Ti$_3$Co on amorphous SiO$_2$ by r²SCAN (remark: a learned potential made the glass) -> effective work function of the metal on the dielectric 3.66 eV, vacuum work function of the separated metal slab 3.44 eV, work of separation with slabs frozen at the interface geometry 2.95 J/m^2
crystalline IrRe on amorphous Al$_2$O$_3$ by r²SCAN (remark: a learned potential made the glass; this method failed its lab check) -> effective work function of the metal on the dielectric 4.958 eV
largely disordered Zr$_3$Ni on amorphous HfO$_2$ by r²SCAN (remark: a learned potential made the glass; this method failed its lab check) -> effective work function of the metal on the dielectric 3.730 eV
crystalline Zn3Ru on amorphous HfSiO4 with 4.5 O/nm² between them by r²SCAN (remark: a learned potential made the glass; this method failed its lab check) -> effective work function of the metal on the dielectric 5.154 eV